Computed values

When SnGe2N2 (space group Cmc21) is calculated with r2SCAN, the density is 5.42 g/cm³, the energy above competing phases is 109 meV/atom and the cohesive energy is 4.12 eV/atom.